First-principles data

alpha-La2S3
functional: r²SCAN+rVV10
root mean square displacement (RMSD) of La along the crystallographic a axis at 298 K: 0.085 Å
u_rms(La) along b at 298 K: 0.075 Å
square root of the c-axis mean-square displacement (MSD) of La at 298 K: 0.083 Å
root mean square displacement (RMSD) of S along the crystallographic a axis at 298 K: 0.091 Å
u_rms(S) along b at 298 K: 0.088 Å
square root of the c-axis mean-square displacement (MSD) of S at 298 K: 0.089 Å

Na4LiBi5 in P4/mmm
functional: r²SCAN+rVV10
hyperbolic bandwidth: 1.75 eV
avg. Im ε_inter for λ from 800 to 2500 nm: 4.1

PrTeCl in P4/nmm
functional: r²SCAN+rVV10
vibrational free energy at 50 K: 24 meV per atom
vibrational free energy at 100 K: 19 meV per atom
vibrational free energy at 200 K: -5 meV per atom
vibrational free energy at 298 K: -40 meV per atom
vibrational free energy at 600 K: -192 meV per atom
vibrational free energy at 1000 K: -453 meV per atom

Rh2As in Fm-3m
functional: r2SCAN
modulus of rigidity (G): 79.7 GPa
elastic modulus: 212 GPa
Poisson's ratio (μ): 0.33
volumetric mass density: 10.1 g/cm³
bulk modulus: 211 GPa
Ranganathan–Ostoja-Starzewski anisotropy index: 0.78

Fe2Ni7 in P-62m
functional: PBEsol
a-axis lattice constant: 6.745 Å
unit cell dimension c: 2.432 Å

Al2Si2O7 in C2/m, Ti at the Al position (TiAl)
functional: r²SCAN with HSE06 band edges
remark: The perfect crystal gains by a distortion that a defect or a carrier set off in another calculation, so it is probably unstable at 0 K, and these numbers are for the undistorted form; Its formation energy is below zero at every Fermi level, so either the crystal takes up this defect in bulk, or a competing phase that would limit it isn't listed
(+/0) level relative to the valence band maximum: 3.18 eV
(+/0) level's depth below the conduction band minimum: 4.12 eV
(0/-) level relative to the valence band maximum: 5.74 eV
(0/-) level's depth below the conduction band minimum: 1.55 eV
(-/3-) level relative to the valence band maximum: 6.79 eV
(-/3-) level's depth below the conduction band minimum: 0.50 eV

LiPd2Al in Fm-3m
functional: r2SCAN
net magnetic moment μ: 0.00 μ_B/atom

Ba3SrAg4Se6 in Cm
functional: PBEsol
frequency of the lowest Γ-point optical mode (negative values denote imaginary frequencies): 37.85 cm^-1